r²SCAN gives iron scandium gallium selenide (Fe3Sc2Ga3Se12) in P63, no. 173 (remark: the magnetic order is undecided) a total magnetic moment of 5.0 μB per formula unit.

r²SCAN gives lanthanum scandium gallium oxide (La2ScGaO6) in P21/c, no. 14 a total magnetic moment of 0.00 μB per formula unit.

r2SCAN+U gives iron uranium oxide (FeUO4) in Pna21, no. 33 (remark: the magnetic order is undecided) a total magnetic moment of 0.00 μB per formula unit.

r2SCAN+rVV10 gives Tl3USb2Se6 in C2/m a total magnetic moment of 0.00 μB per formula unit.